Calculated properties

[r²SCAN] Sr3Au4Si2 (C2/m): formation energy relative to the convex hull = 17 meV atom⁻¹, cohesive energy E_c = 3.89 eV per atom, DOS at E_F = 0.42 per eV per atom, unrenormalised electronic heat capacity coefficient = 8.91 mJ/(mol K²), crystal density = 8.17 g/cc, formation energy with SOC = -0.747 eV per atom
[r²SCAN] Au6Zn5Al (C2/m): formation energy relative to the convex hull = 20 meV atom⁻¹, cohesive energy E_c = 2.87 eV per atom, DOS at E_F = 0.21 per eV per atom, unrenormalised electronic heat capacity coefficient = 6.0 mJ/(mol K²), crystal density = 13.56 g/cc, formation energy with SOC = -0.252 eV per atom
[r²SCAN] Sr2Pt6GaGe (C2/m): formation energy relative to the convex hull = 92 meV atom⁻¹, cohesive energy E_c = 5.20 eV per atom, DOS at E_F = 0.29 per eV per atom, unrenormalised electronic heat capacity coefficient = 6.9 mJ/(mol K²), crystal density = 11.79 g/cc, formation energy with SOC = -0.716 eV per atom
[r²SCAN] V6Cr5Ni (Immm): formation energy relative to the convex hull = 37 meV atom⁻¹, cohesive energy E_c = 4.20 eV per atom, DOS at E_F = 0.77 per eV per atom, unrenormalised electronic heat capacity coefficient = 21.8 mJ/(mol K²), crystal density = 6.87 g/cc
[r²SCAN] TiCd (P4/nmm): formation energy relative to the convex hull = 0.0 meV atom⁻¹, cohesive energy E_c = 2.95 eV per atom, DOS at E_F = 0.58 per eV per atom, unrenormalised electronic heat capacity coefficient = 2.76 mJ/(mol K²), crystal density = 7.08 g/cc
[r²SCAN] Fe3Rh4Al (Pmmm): formation energy relative to the convex hull = 14 meV atom⁻¹, cohesive energy E_c = 5.38 eV per atom, DOS at E_F = 0.61 per eV per atom, unrenormalised electronic heat capacity coefficient = 11.52 mJ/(mol K²), crystal density = 9.43 g/cc
[r²SCAN] Au2AgGe (Fm-3m): formation energy relative to the convex hull = 132 meV atom⁻¹, cohesive energy E_c = 3.32 eV per atom, DOS at E_F = 0.17 per eV per atom, unrenormalised electronic heat capacity coefficient = 1.56 mJ/(mol K²), crystal density = 13.43 g/cc, formation energy with SOC = 0.091 eV per atom
[r²SCAN] Ca3Ir2Zn9 (Immm): formation energy relative to the convex hull = 35 meV atom⁻¹, cohesive energy E_c = 2.75 eV per atom, DOS at E_F = 0.43 per eV per atom, unrenormalised electronic heat capacity coefficient = 14.4 mJ/(mol K²), crystal density = 7.30 g/cc, formation energy with SOC = -0.335 eV per atom
[r²SCAN] NiP4 (C2/c): formation energy relative to the convex hull = 70 meV atom⁻¹, cohesive energy E_c = 3.84 eV per atom, DOS at E_F = 0.46 per eV per atom, unrenormalised electronic heat capacity coefficient = 5.35 mJ/(mol K²), crystal density = 3.94 g/cc
[r²SCAN] Ce3Ni2Si8 (Cmmm): formation energy relative to the convex hull = 55 meV atom⁻¹, cohesive energy E_c = 5.13 eV per atom, DOS at E_F = 0.51 per eV per atom, unrenormalised electronic heat capacity coefficient = 15.7 mJ/(mol K²), crystal density = 5.58 g/cc
[r²SCAN] LaAcNi2Sb2 (P-3m1): formation energy relative to the convex hull = 78 meV atom⁻¹, cohesive energy E_c = 4.58 eV per atom, DOS at E_F = 0.33 per eV per atom, unrenormalised electronic heat capacity coefficient = 4.68 mJ/(mol K²), crystal density = 8.13 g/cc, formation energy with SOC = -0.939 eV per atom
[r²SCAN] Zr2Pd2Zn3 (C2/m): formation energy relative to the convex hull = 19 meV atom⁻¹, cohesive energy E_c = 3.97 eV per atom, DOS at E_F = 0.54 per eV per atom, unrenormalised electronic heat capacity coefficient = 8.96 mJ/(mol K²), crystal density = 8.37 g/cc
[r²SCAN] LaPt2Zn4 (P4_2/mnm): formation energy relative to the convex hull = 0.0 meV atom⁻¹, cohesive energy E_c = 3.77 eV per atom, DOS at E_F = 0.40 per eV per atom, unrenormalised electronic heat capacity coefficient = 6.58 mJ/(mol K²), crystal density = 10.67 g/cc, formation energy with SOC = -0.722 eV per atom
[r²SCAN] Fe5As (C2/m): formation energy relative to the convex hull = 47 meV atom⁻¹, cohesive energy E_c = 4.37 eV per atom, DOS at E_F = 0.57 per eV per atom, unrenormalised electronic heat capacity coefficient = 7.98 mJ/(mol K²), crystal density = 7.95 g/cc
[r²SCAN] Ti2Pd2Ag2InAl (P-4m2): formation energy relative to the convex hull = 65 meV atom⁻¹, cohesive energy E_c = 4.05 eV per atom, DOS at E_F = 0.46 per eV per atom, unrenormalised electronic heat capacity coefficient = 8.72 mJ/(mol K²), crystal density = 8.44 g/cc
[r²SCAN] Rh6SiB2 (Immm): formation energy relative to the convex hull = 66 meV atom⁻¹, cohesive energy E_c = 5.92 eV per atom, DOS at E_F = 0.84 per eV per atom, unrenormalised electronic heat capacity coefficient = 17.73 mJ/(mol K²), crystal density = 10.44 g/cc
[r²SCAN] Y2PtGa (P4/mmm): formation energy relative to the convex hull = 108 meV atom⁻¹, cohesive energy E_c = 5.14 eV per atom, DOS at E_F = 0.46 per eV per atom, unrenormalised electronic heat capacity coefficient = 4.36 mJ/(mol K²), crystal density = 8.39 g/cc, formation energy with SOC = -0.934 eV per atom
[r²SCAN] Ti2PtAgAl2 (P-6m2): formation energy relative to the convex hull = 67 meV atom⁻¹, cohesive energy E_c = 4.77 eV per atom, DOS at E_F = 0.44 per eV per atom, unrenormalised electronic heat capacity coefficient = 6.24 mJ/(mol K²), crystal density = 7.85 g/cc, formation energy with SOC = -0.581 eV per atom
[r²SCAN] BaMg5Al2 (Immm): formation energy relative to the convex hull = 23 meV atom⁻¹, cohesive energy E_c = 2.33 eV per atom, DOS at E_F = 0.39 per eV per atom, unrenormalised electronic heat capacity coefficient = 7.28 mJ/(mol K²), crystal density = 2.47 g/cc
[r²SCAN] SrRu2Ga2B (P4/mmm): formation energy relative to the convex hull = 0.0 meV atom⁻¹, cohesive energy E_c = 4.89 eV per atom, DOS at E_F = 0.36 per eV per atom, unrenormalised electronic heat capacity coefficient = 5.10 mJ/(mol K²), crystal density = 7.29 g/cc
[r²SCAN] Sr2Mo2N5 (Pmm2): formation energy relative to the convex hull = 0.0 meV atom⁻¹, cohesive energy E_c = 5.20 eV per atom, DOS at E_F = 0.28 per eV per atom, unrenormalised electronic heat capacity coefficient = 5.94 mJ/(mol K²), crystal density = 5.24 g/cc
[r²SCAN] La6CoPdPt2 (R3): formation energy relative to the convex hull = 108 meV atom⁻¹, cohesive energy E_c = 5.01 eV per atom, DOS at E_F = 0.72 per eV per atom, unrenormalised electronic heat capacity coefficient = 16.9 mJ/(mol K²), crystal density = 7.74 g/cc, formation energy with SOC = -0.614 eV per atom
[r²SCAN] ErPt2Si (Pnma) (remark: 4f levels left out): formation energy relative to the convex hull = 0.0 meV atom⁻¹, DOS at E_F = 0.35 per eV per atom, unrenormalised electronic heat capacity coefficient = 3.32 mJ/(mol K²), crystal density = 14.21 g/cc, formation energy with SOC = -1.244 eV per atom
[r²SCAN] Ca5Pd2Ga (I4/mcm): formation energy relative to the convex hull = 0.0 meV atom⁻¹, cohesive energy E_c = 3.24 eV per atom, DOS at E_F = 0.27 per eV per atom, unrenormalised electronic heat capacity coefficient = 5.04 mJ/(mol K²), crystal density = 3.70 g/cc